Calculations on rhombohedral ordered In<sub>0.5</sub>Al<sub>0.5</sub>N (R-3m) with RPBE yield a unit cell volume (hexagonal axes, 12 atoms) of 130.2 Å³.